First-principles data

Crystal & Symmetry & Method & Remark & Result \\
\hline
Sr$_{0.5}$Ca$_{0.5}$ZrO$_3$/SrZrO$_3$ heterostructure on PrScO$_3$(001) & - & a dielectric-dependent hybrid + spin-orbit coupling & this method failed a lab check: barrier for electrons & conduction band offset of SrZrO$_3$ with respect to Sr$_{0.5}$Ca$_{0.5}$ZrO$_3$ -0.102 eV \\
Cm4BCl5 & C2/m & r2SCAN+rVV10 & - & d$_{NN}$(Cm–B) 2.52 angstrom; d$_{NN}$(Cm–Cl) 2.80 angstrom \\
CuMgSbSe3 & P21/m & r²SCAN & - & number of electrons in occupied 3d states per Cu atom 9.7; centre of gravity of the occupied Cu 3d states with respect to the Fermi energy -2.75 eV; number of electrons in occupied 5s states per Sb atom 1.9; centre of gravity of the occupied Sb 5s states with respect to the Fermi energy -9.76 eV; number of electrons in occupied 5p states per Sb atom 2.5; number of electrons in occupied 4p states per Se atom 4.8 \\
orthorhombic PbZrO$_3$(001)/orthorhombic PtGeSe(010) stack & - & r2SCAN+rVV10 & - & work of interfacial separation 0.69 J/m²; shortest film–substrate distance 2.93 angstrom; interface dipole potential -0.01 eV \\